DFT results

CuGa2AsTe2 (I-4m2) was studied in r2SCAN+rVV10, harmonic, where its top of the phonon spectrum by r2SCAN equals 262 cm⁻¹, its vibrational entropy at 298 K by r2SCAN equals 223.2 J/(mol K), its most imaginary phonon (negative, or 0 if there is none) by r2SCAN equals 0 cm⁻¹, its root-mean-square displacement of Te along one axis at 0 K by r2SCAN equals 0.0379 Å, its mean frequency of Te's vibrations by r2SCAN equals 125 cm⁻¹ and its mean force constant of Te by r2SCAN equals 144 N/m.